{"compound": "tetragonal CeC₂", "method": "DFT-PBE", "volume of the unit cell [Å³]": 89.82, "number of formula units Z": 2}
{"compound": "TiPdZn", "space_group": "P3̄m1", "method": "DFT-r2SCAN", "unit cell volume [Å³]": 90.36, "number of formula units Z": 2}